First-principles data

1. CoNi7Si2Ge2 in Pm, no. 6, pressure: 15 GPa: r2SCAN average DOS within approximately ±0.4 eV of the Fermi level 0.416 states/eV per atom
2. Ir2CoNi in I-4m2, no. 119: PET-OMat-S (machine-learned potential) V/N 12.6 A^3/atom
3. NaYPd6O8 in Pm-3, no. 200: r2SCAN EFG V_zz (Na) 0.00 ×10²¹ V/m², EFG V_zz (Y) 0.00 ×10²¹ V/m², EFG V_zz (O) -11.9 ×10²¹ V/m², quadrupole asymmetry parameter for oxygen 0.00, magnitude of C_Q(O) 7.38 MHz, highest nuclear quadrupole resonance frequency of oxygen 2.21 MHz
4. 2H-WSe2 in P6_3/mmc, no. 194: r²SCAN+D4 modulus of elasticity in shear 36 GPa, modulus of elasticity 87 GPa [measured: WSe2 (P63/mmc): Young's modulus = 258.6 GPa (monolayer)]
5. La2Zn2In in Cmmm, no. 65: r2SCAN real permittivity ε′ at 633 nm -2.0, imaginary permittivity ε″ at 633 nm 21
6. ScPd4Au3 in I4/mmm, no. 139: r2SCAN 3d orbital population per Sc atom (occupied states) 1.7, occupied Sc 3d band center relative to the Fermi level -3.04 eV, 4d orbital population per Pd atom (occupied states) 9.4, occupied Pd 4d band center relative to the Fermi level -2.69 eV, 5d orbital population per Au atom (occupied states) 9.7, occupied Au 5d band center relative to the Fermi level -4.41 eV
7. Zr2FePdSb2 in I-42d, no. 122, at a temperature of 300 K: r2SCAN lattice thermal conductivity 10 W/mK, lattice thermal conductivity κ_pure of isotopically pure material 10 W/mK, lattice thermal conductivity κ_L for 100 nm grains 6.1 W/mK, thermal diffusivity due to phonons 5.1 mm²/s, volumetric heat capacity at constant volume 1.95 MJ/(m³ K), anharmonic phonon line width in % of frequency (heat-capacity-weighted average) 0.56
8. Cr2Mn3H5 in P4/m: r2SCAN heat of formation -0.01 eV per atom
9. Al2AgAuO4 in P-6m2, no. 187: r2SCAN (remark: doubtful) average of the 2 shortest interatomic distances from the Au site 2.117 Å
10. Li4CrU3S8 in C2/m, no. 12: r2SCAN N(E_F) including spin-orbit coupling 0.20 per eV per atom
11. BaTcO4Br in C2/m: r²SCAN+rVV10 first-neighbor distance r(Tc–O) 1.70 Å, first-neighbor distance r(Ba–O) 2.70 Å, first-neighbor distance r(Ba–Br) 3.16 Å
12. SrLaInO4 in Pca2_1, no. 29: r2SCAN largest longitudinal piezoelectric stress constant 0.30 C/m2, highest longitudinal piezoelectric charge constant d 2.0 pC/N, highest shear-mode piezoelectric charge coefficient 5.3 pC/N, magnitude of d_h 1.6 pC/N, effective g_33 along the optimum direction 12.6 mV m/N, maximum k_t² 0.3 %
13. CaFeSn(PO4)3 in R3c, no. 161: r²SCAN+U and HSE06 largest longitudinal piezoelectric stress constant 0.28 C/m2, highest longitudinal piezoelectric charge constant d 1.0 pC/N, highest shear-mode piezoelectric charge coefficient 1.2 pC/N, magnitude of d_h 1.9 pC/N, effective g_33 along the optimum direction 14.4 mV m/N, maximum k_t² 0.6 %
14. Tb2TeS2 in Immm, no. 71: HSE06 (remark: 4f levels left out) computed direct gap E_g^dir 2.88 eV, computed E_g^SOC 2.37 eV, computed smallest same-k valence-to-conduction gap with SOC 2.80 eV
15. K2PdO2 in Cmc2_1, no. 36: r2SCAN heat of formation -1.21 eV per atom
16. PbYb2S4 (110) surface in Pnma, no. 62, a half layer of S termination above YbS, YbS, Pb2S2, YbS, YbS and 2 S: r²SCAN+rVV10 workfunction 4.34 eV
17. YTiSbO6 in P312, no. 149, at a temperature of 600 K: r2SCAN 3rd-order/2nd-order force ratio in percent for thermal displacements with classical statistics 21, percentage contribution of four-phonon processes to the scattering of heat-carrying phonons 7, off-diagonal contribution to lattice thermal conductivity in percent 11
18. YPt3 deposited on β-Ga2O3(100): r²SCAN with HSE06 band edges (remark: this method failed its lab check) barrier height Φ_Bn 0.75 eV, barrier height Φ_Bp 3.43 eV
19. Rb3BrCl6 in Pbam, no. 55: r²SCAN+rVV10 heat of formation -1.42 eV per atom
20. Mg2CoGa3 in P6_3/mmc, no. 194: r2SCAN spontaneous magnetization 0.050 T, electron spin polarisation at ε_F -37 %
21. CuZn2SnSe4 in I-42m: r²SCAN+rVV10 compression modulus 60 GPa
22. InZrF5 in C2/c: r2SCAN VB1–VB2 splitting 0.67 eV
23. YNi3P2 in C2/m: r2SCAN DOS at E_F 0.67 per eV per atom
24. interface of GaAs with Ga0.4375In0.5625P, strained to AlAs0.875Sb0.125 (001): HSE06 with spin–orbit coupling CBO (Ga0.4375In0.5625P − GaAs) 0.151 eV, VBO (GaAs − Ga0.4375In0.5625P) 0.470 eV, computed band gap E_g of GaAs 1.112 eV, computed band gap E_g of Ga0.4375In0.5625P 1.733 eV
25. PdAu in R-3m, no. 166, 4/4 superlattice: PET-OMat-S (machine-learned potential) V/N 16.7 A^3/atom
26. glassy Te51Si23Sb21Ag5: r²SCAN+rVV10 (remark: a learned potential made the glass) constant-volume specific heat (harmonic approximation, 100 K) 0.175 kJ/(kg K), constant-volume specific heat (harmonic approximation, 150 K) 0.202 kJ/(kg K), constant-volume specific heat (harmonic approximation, 200 K) 0.216 kJ/(kg K), constant-volume specific heat (harmonic approximation, 250 K) 0.224 kJ/(kg K), constant-volume specific heat (harmonic approximation, 300 K) 0.230 kJ/(kg K), constant-volume specific heat (harmonic approximation, 400 K) 0.235 kJ/(kg K)
27. Cd2AgGaTe4 in I-42m, no. 121: PBEsol heat of formation -0.30 eV per atom
28. TaNi6Zn in P-6m2, no. 187: r2SCAN V/N 11.5 A^3/atom
29. Y3Rh7Zn2 in R-3m, no. 166: r2SCAN DOS at E_F 0.62 per eV per atom
30. P63/mmc Sc2O2S(0001) on I-42m Cu2ZnSiTe4(001): r²SCAN+rVV10 work of separation 0.44 J/m2, shortest interfacial contact distance 1.99 Å, interface dipole -0.77 eV
31. La5PdGa4 in P4/mmm: r2SCAN plasma frequency 3.17 eV, square root of the mean-square Fermi velocity 4.99 ×10⁵ m/s, product of resistivity and mean free path 27.4 ×10⁻¹⁶ Ω m², lowest free-carrier plasma energy 1.47 eV, largest intraband plasma frequency 3.74 eV, ρλ product along the best axis 19.9 ×10⁻¹⁶ Ω m²
32. AgTcF6 in R-3, no. 148: r2SCAN calculated density 4.63 g/cm^3